Calculated properties

When a N substitutional on Se (N_Se) in CZTSe (space group I-42m) (in the growth that favours it most) is calculated with r2SCAN with HSE06 band edges, the formation energy with Fermi level in mid gap is 2.89 eV.

When a F substitutional on O (F_O) in orthorhombic lanthanum yttrium oxide (space group Pnma) (site 8d at 0.19 0.57 0.69, in the growth that favours it most) is calculated with r2SCAN with HSE06 band edges (remark: further charges may be stable), the formation energy with Fermi level in mid gap is -0.82 eV.

We ran r2SCAN with HSE06 band edges on a N substitutional on S (N_S) in strontium thioaluminate (space group Fddd) (site 32h at 0.01 0.35 0.5, in the growth that favours it most) and found that its formation energy with Fermi level in mid gap is 1.99 eV.

We ran r2SCAN with HSE06 band edges on Ge vacancy in Mg2GeO4 (space group Pnma) (in the growth that favours it most) (remark: further charges may be stable) and found that its formation energy with Fermi level in mid gap is 6.33 eV.

When La on Ba's site in BaCuScTe2Se (space group Cmcm) (in the growth that favours it most) is calculated with r2SCAN+rVV10 with HSE06 band edges (remark: further charges may be stable), the formation energy with Fermi level in mid gap is 0.51 eV.

We ran r2SCAN+rVV10 with HSE06 band edges on a Br vacancy (V_Br) in LiSn2BrCl4 (space group C2/m) (in the growth that favours it most) (remark: By its imaginary polar vibration the perfect crystal would distort at 0 K, and these numbers are for the undistorted form) and found that its formation energy with Fermi level in mid gap is 0.37 eV.

We ran r2SCAN with HSE06 band edges on Tm on Al's site in zinc-blende AlP (space group F-43m) (in the growth that favours it most) (remark: further charges may be stable) and found that its formation energy with Fermi level in mid gap is 2.10 eV.

When a La interstitial (La_i) in orthorhombic lanthanum rhodate (in the growth that favours it most) is calculated with r2SCAN with HSE06 band edges (remark: further charges may be stable), the formation energy with Fermi level in mid gap is 8.03 eV.

When In on Cd's site in MgCd7O8 (space group P3m1) (site 1b at 1/3 2/3 0.49, in the growth that favours it most) is calculated with r2SCAN with HSE06 band edges (remark: Its formation energy is below zero at every Fermi level, so either the crystal takes up this defect in bulk, or a competing phase that would limit it isn't listed), the formation energy with Fermi level in mid gap is -1.60 eV.

We ran r2SCAN+rVV10 with HSE06 band edges on a Cs vacancy (V_Cs) in CsTmS2 (space group R-3m) (in the growth that favours it most) (remark: further charges may be stable) and found that its formation energy with Fermi level in mid gap is -0.09 eV.

When a B-on-Si antisite (B_Si) in stillwellite-type LaSiBO5 (space group P3_1) (in the growth that favours it most) is calculated with r2SCAN with HSE06 band edges, the formation energy with Fermi level in mid gap is -0.55 eV.

When Co on Hf's site in Hf3N4 (space group C2/m) (site 4i at 0.23 0 0.73, in the growth that favours it most) is calculated with r2SCAN with HSE06 band edges (remark: further charges may be stable), the formation energy with Fermi level in mid gap is 4.02 eV.